First-principles data

compound, space group, theory, result
MgNi5P2, Immm, PBEsol, unit cell volume 191.9 Å³; number of atoms in the cell 16
V7TiMnAg7O8F32, "P1, #1", r2SCAN, volume of the conventional unit cell (56 atoms) 726.3 Å³